Simulation summary

Q: What does r2SCAN+rVV10 give for Ca(OH)Cl (space group P3m1)?
A: The E_hull is 24 meV/atom, the cohesive energy per atom is 4.55 eV atom⁻¹ and the density is 2.42 g/cm3.

Q: What does r²SCAN give for Sr₂TcH₆ (space group Fm-3m)?
A: The E_hull is 0.0 meV/atom, the cohesive energy per atom is 3.16 eV atom⁻¹ and the density is 4.08 g/cm3.

Task: estimate the r2SCAN+rVV10 result for C₁₂H₁₀N₂NiO₄ (space group C2/c).
Answer: E_hull 190 meV/atom, cohesive energy per atom 5.20 eV atom⁻¹ and density 1.60 g/cm3

Q: What does r²SCAN give for Ba2PuSbO6 (space group I4/m)?
A: The E_hull is 19 meV/atom, the cohesive energy per atom is 5.49 eV atom⁻¹, the density is 7.77 g/cm3 and the formation energy with SOC is -2.785 eV atom⁻¹.

Q: What does r2SCAN+rVV10 give for Rb₂CeTe₃ (space group C2/m)?
A: The E_hull is 63 meV/atom, the cohesive energy per atom is 3.64 eV atom⁻¹, the density is 4.72 g/cm3 and the formation energy with SOC is -1.396 eV atom⁻¹.

Q: What does r²SCAN give for LiPbAuS2 (space group P2/c)?
A: The E_hull is 54 meV/atom, the cohesive energy per atom is 3.45 eV atom⁻¹, the density is 7.01 g/cm3 and the formation energy with SOC is -0.653 eV atom⁻¹.

Task: estimate the r²SCAN result for Y₈PtAu₂ (space group C2/m).
Answer: E_hull 60 meV/atom, cohesive energy per atom 4.74 eV atom⁻¹, density 7.23 g/cm3 and formation energy with SOC -0.618 eV atom⁻¹

Task: estimate the r2SCAN+rVV10 result for C₂₂H₂₈Br₂N₄O₂PtS₂ (space group P-1).
Answer: E_hull 168 meV/atom, cohesive energy per atom 4.69 eV atom⁻¹, density 2.15 g/cm3 and formation energy with SOC -0.180 eV atom⁻¹

Task: estimate the r2SCAN+rVV10 result for LiAlTeSe (space group Cc).
Answer: E_hull 11 meV/atom, cohesive energy per atom 3.67 eV atom⁻¹, density 3.82 g/cm3 and formation energy with SOC -1.021 eV atom⁻¹

Task: estimate the r2SCAN+U result for Cs₂KCoF₆ (space group Immm).
Answer: E_hull 0.0 meV/atom and density 4.35 g/cm3

Task: estimate the r2SCAN+rVV10 result for CsSnTaS5 (space group P-1).
Answer: E_hull 45 meV/atom, cohesive energy per atom 4.51 eV atom⁻¹, density 4.47 g/cm3 and formation energy with SOC -1.007 eV atom⁻¹

Q: What does r2SCAN+rVV10 give for ordered Cs₀.₅Na₀.₅AlCl₄ (space group R-3)?
A: The E_hull is 0.0 meV/atom, the cohesive energy per atom is 3.73 eV atom⁻¹ and the density is 2.49 g/cm3.

Task: estimate the r2SCAN+U result for Ba2YMoO6 (space group P21/c).
Answer: E_hull 0.0 meV/atom and density 6.19 g/cm3

Task: estimate the r2SCAN+U result for NaFeCrF₆ (space group P321).
Answer: E_hull 1 meV/atom and density 3.61 g/cm3

Task: estimate the r2SCAN+U result for RbIn₂PuBr₆ (space group R3).
Answer: E_hull 37 meV/atom and density 4.24 g/cm3

Task: estimate the r2SCAN+rVV10 result for KAgPuSe₃ (space group Cmcm).
Answer: E_hull 0.0 meV/atom, cohesive energy per atom 3.94 eV atom⁻¹, density 6.44 g/cm3 and formation energy with SOC -1.300 eV atom⁻¹

Task: estimate the r²SCAN result for β-thallium(I) perrhenate.
Answer: E_hull 0.0 meV/atom, cohesive energy per atom 5.16 eV atom⁻¹, density 6.97 g/cm3 and formation energy with SOC -1.614 eV atom⁻¹
Measurements on TlReO4 (phase not stated) find a density of 6.89 g/cm³.

Q: What does r2SCAN+rVV10 give for CsLaCdBr₆ (space group P-31c)?
A: The E_hull is 84 meV/atom, the cohesive energy per atom is 3.46 eV atom⁻¹ and the density is 3.90 g/cm3.

Task: estimate the r²SCAN result for CsBiGeO₄ (space group P2₁/m).
Answer: E_hull 24 meV/atom, cohesive energy per atom 4.28 eV atom⁻¹, density 5.63 g/cm3 and formation energy with SOC -1.616 eV atom⁻¹

Task: estimate the r2SCAN+rVV10 result for C₁₃H₉Cl₂NO₃S (space group P-1).
Answer: E_hull 297 meV/atom, cohesive energy per atom 5.04 eV atom⁻¹ and density 1.68 g/cm3

Task: estimate the r2SCAN+rVV10 result for Sr₃PbSe₄ (space group Pmmm).
Answer: E_hull 6 meV/atom, cohesive energy per atom 4.42 eV atom⁻¹, density 5.42 g/cm3 and formation energy with SOC -1.924 eV atom⁻¹

Q: What does r2SCAN+rVV10 give for Li₂ZnSnTe₄ (space group Pc)?
A: The E_hull is 6 meV/atom, the cohesive energy per atom is 2.94 eV atom⁻¹, the density is 4.74 g/cm3 and the formation energy with SOC is -0.637 eV atom⁻¹.

Task: estimate the r²SCAN result for Cs₃BSe₃O₁₂ (space group P2₁/c).
Answer: E_hull 0.0 meV/atom, cohesive energy per atom 4.03 eV atom⁻¹ and density 3.88 g/cm3

Q: What does r²SCAN give for α-cadmium sulphate?
A: The E_hull is 0.0 meV/atom, the cohesive energy per atom is 4.10 eV atom⁻¹ and the density is 4.71 g/cm3.
As measured, it has a density of 4.69 g/cm³ (rhombic).